{"compound": "monoclinic BiSbSeS3", "space_group": "C2/m, #12", "system": "wavelength: 530, thickness: 500, diameter: 5, bias: 0, gap: HSE06, bands: semilocal", "method": "a photodiode's simulation (drift-diffusion, with HSE06's gap and AMSET on r2SCAN's bands)", "photodiode bandwidth [GHz]": 9.02, "quantum efficiency at 530 nm [%]": 100, "bandwidth-efficiency product [GHz]": 9.02, "saturation current density [A/cm²]": 5035.0}
{"compound": "monoclinic SrAl2O4", "space_group": "P2_1, #4", "method": "a photodiode's simulation (drift-diffusion, with HSE06's gap and AMSET on r2SCAN's bands)", "photodiode bandwidth [GHz]": 0.09, "bandwidth-efficiency product [GHz]": 0.04, "saturation current density [A/cm²]": 29.6, "quantum efficiency at 193 nm [%]": 47}
{"compound": "spinel ZnIn2S4", "system": "wavelength: 355, thickness: 2000, diameter: 50, bias: 3, gap: HSE06, bands: semilocal", "method": "a photodiode's simulation (drift-diffusion, with HSE06's gap and AMSET on r2SCAN's bands)", "photodiode bandwidth [GHz]": 11.51, "quantum efficiency at 355 nm [%]": 100, "bandwidth-efficiency product [GHz]": 11.51, "saturation current density [A/cm²]": 756.9}
{"compound": "orthorhombic ScSeBr", "space_group": "Pmmn, #59", "method": "a photodiode's simulation (drift-diffusion, with HSE06's gap and AMSET on r2SCAN's bands)", "photodiode bandwidth [GHz]": 1.73, "bandwidth-efficiency product [GHz]": 1.73, "saturation current density [A/cm²]": 108.9, "quantum efficiency at 355 nm [%]": 100}